trigonal FrK₂O₈P₂Sc in P3̄m1, no. 164 / r²SCAN + SOC / magnitude of the valence-band spin splitting: 0.00 meV / VB spin-splitting coefficient α: 0.00 eV Å / spin-orbit-induced spin splitting in the conduction band: 0.00 meV / conduction-band spin-splitting coefficient α: 0.00 eV Å
orthorhombic indium oxyfluoride in Pbcm, no. 57 / r²SCAN + SOC / magnitude of the valence-band spin splitting: 0.00 meV / VB spin-splitting coefficient α: 0.00 eV Å / spin-orbit-induced spin splitting in the conduction band: 0.00 meV / conduction-band spin-splitting coefficient α: 0.00 eV Å
orthorhombic CO₃Yb in Pmmn, no. 59 / r²SCAN + SOC / magnitude of the valence-band spin splitting: 0.00 meV / VB spin-splitting coefficient α: 0.00 eV Å / spin-orbit-induced spin splitting in the conduction band: 0.00 meV / conduction-band spin-splitting coefficient α: 0.00 eV Å
monoclinic Br₅Cs₂Na₃ in C2/m, no. 12 / r²SCAN + SOC / magnitude of the valence-band spin splitting: 0.00 meV / VB spin-splitting coefficient α: 0.00 eV Å / spin-orbit-induced spin splitting in the conduction band: 0.00 meV / conduction-band spin-splitting coefficient α: 0.00 eV Å
tetradymite (Bi₂STe₂) in R3̄m, no. 166 / r²SCAN + SOC / magnitude of the valence-band spin splitting: 0.00 meV / VB spin-splitting coefficient α: 0.00 eV Å / spin-orbit-induced spin splitting in the conduction band: 0.00 meV / conduction-band spin-splitting coefficient α: 0.00 eV Å
Ba2Ti6O11N2 in C2/m / r²SCAN + SOC / magnitude of the valence-band spin splitting: 0.00 meV / VB spin-splitting coefficient α: 0.00 eV Å / spin-orbit-induced spin splitting in the conduction band: 0.00 meV / conduction-band spin-splitting coefficient α: 0.00 eV Å
triclinic C₅H₉Al₃FN₂O₁₂P₃ in P1̄, no. 2 / r²SCAN + SOC / magnitude of the valence-band spin splitting: 0.00 meV / VB spin-splitting coefficient α: 0.00 eV Å / spin-orbit-induced spin splitting in the conduction band: 0.00 meV / conduction-band spin-splitting coefficient α: 0.00 eV Å
Ag3PO4 in I-42m / r²SCAN + SOC / magnitude of the valence-band spin splitting: 38 meV / spin-orbit-induced spin splitting in the conduction band: 0.00 meV
rhombohedral Cl₈Mg₃Zn in R3̄m, no. 166 / r²SCAN + SOC / magnitude of the valence-band spin splitting: 0.00 meV / VB spin-splitting coefficient α: 0.00 eV Å / spin-orbit-induced spin splitting in the conduction band: 0.00 meV / conduction-band spin-splitting coefficient α: 0.00 eV Å
C18H4F4N4S4 in P-1 / r²SCAN + SOC / magnitude of the valence-band spin splitting: 0.00 meV / VB spin-splitting coefficient α: 0.00 eV Å / spin-orbit-induced spin splitting in the conduction band: 0.00 meV / conduction-band spin-splitting coefficient α: 0.00 eV Å
rhombohedral AgBa₃O₆Sb in R3̄c, no. 167 / r²SCAN + SOC / magnitude of the valence-band spin splitting: 0.00 meV / VB spin-splitting coefficient α: 0.00 eV Å / spin-orbit-induced spin splitting in the conduction band: 0.00 meV / conduction-band spin-splitting coefficient α: 0.00 eV Å
trigonal Mg₅Sb₄Sr in P3̄m1, no. 164 / r²SCAN + SOC / magnitude of the valence-band spin splitting: 0.00 meV / VB spin-splitting coefficient α: 0.00 eV Å / spin-orbit-induced spin splitting in the conduction band: 0.00 meV / conduction-band spin-splitting coefficient α: 0.00 eV Å
rhombohedral Cl₆LuNa₃ in R3̄, no. 148 / r²SCAN + SOC / magnitude of the valence-band spin splitting: 0.00 meV / VB spin-splitting coefficient α: 0.00 eV Å / spin-orbit-induced spin splitting in the conduction band: 0.00 meV / conduction-band spin-splitting coefficient α: 0.00 eV Å
trigonal CdSeTeZn in P3m1, no. 156 / r²SCAN + SOC / magnitude of the valence-band spin splitting: 0.00 meV / spin-orbit-induced spin splitting in the conduction band: 6 meV / conduction-band spin-splitting coefficient α: 0.52 eV Å
orthorhombic barium pentafluoroaluminate in P2₁2₁2₁, no. 19 / r²SCAN + SOC / magnitude of the valence-band spin splitting: 1 meV / spin-orbit-induced spin splitting in the conduction band: 0.00 meV
triclinic Hf₇O₁₆Si in P1, no. 1 / r²SCAN + SOC / magnitude of the valence-band spin splitting: 3 meV / spin-orbit-induced spin splitting in the conduction band: 7 meV / conduction-band spin-splitting coefficient α: 0.08 eV Å
monoclinic AgCl₆Na₂Tl₃ in C2/m, no. 12 / r²SCAN + SOC / magnitude of the valence-band spin splitting: 0.00 meV / VB spin-splitting coefficient α: 0.00 eV Å / spin-orbit-induced spin splitting in the conduction band: 0.00 meV / conduction-band spin-splitting coefficient α: 0.00 eV Å
orthorhombic lanthanum phosphate in Pnma, no. 62 / r²SCAN + SOC / magnitude of the valence-band spin splitting: 0.00 meV / VB spin-splitting coefficient α: 0.00 eV Å / spin-orbit-induced spin splitting in the conduction band: 0.00 meV / conduction-band spin-splitting coefficient α: 0.00 eV Å
delta-aluminum hydroxide / r²SCAN + SOC / magnitude of the valence-band spin splitting: 14 meV / spin-orbit-induced spin splitting in the conduction band: 0.00 meV
monoclinic C₃H₅ClCu₂N₄S in C2/c, no. 15 / r²SCAN + SOC / magnitude of the valence-band spin splitting: 0.00 meV / VB spin-splitting coefficient α: 0.00 eV Å / spin-orbit-induced spin splitting in the conduction band: 0.00 meV / conduction-band spin-splitting coefficient α: 0.00 eV Å
rhombohedral B₂Ba₂O₆Zn in R3̄m, no. 166 / r²SCAN + SOC / magnitude of the valence-band spin splitting: 0.00 meV / VB spin-splitting coefficient α: 0.00 eV Å / spin-orbit-induced spin splitting in the conduction band: 0.00 meV / conduction-band spin-splitting coefficient α: 0.00 eV Å
triclinic C₁₀H₁₄Cl₂N₈O₃ in P1̄, no. 2 / r²SCAN + SOC / magnitude of the valence-band spin splitting: 0.00 meV / VB spin-splitting coefficient α: 0.00 eV Å / spin-orbit-induced spin splitting in the conduction band: 0.00 meV / conduction-band spin-splitting coefficient α: 0.00 eV Å
triclinic C₁₂H₁₄MoO₃Si in P1̄, no. 2 / r²SCAN + SOC / magnitude of the valence-band spin splitting: 0.00 meV / VB spin-splitting coefficient α: 0.00 eV Å / spin-orbit-induced spin splitting in the conduction band: 0.00 meV / conduction-band spin-splitting coefficient α: 0.00 eV Å
BaSn2BrF5 in P4/nmm / r²SCAN + SOC / magnitude of the valence-band spin splitting: 0.00 meV / VB spin-splitting coefficient α: 0.00 eV Å / spin-orbit-induced spin splitting in the conduction band: 0.00 meV / conduction-band spin-splitting coefficient α: 0.00 eV Å